Calculated properties

Task: estimate the r2SCAN result for Fe3Pt4Ag (P4/mmm, #123).
Answer: logarithmic volume derivative of the magnetic moment 0.44 and bulk modulus B 198 GPa